Simulation summary

PBEsol gives cubic PtAg3 [Pm-3m] (biaxial ε∥ = -1%, (111) plane) (remark: without LO-TO splitting) a highest zone-center phonon frequency of 195 cm-1. r²SCAN+rVV10 shifted to the HSE06 gap predicts that RbAuNpS3 [Cmcm] has a refractive index at 589 nm (along a) of 3.07, a refractive index at 589 nm (along b) of 2.40 and a refractive index at 589 nm (along c) of 3.32.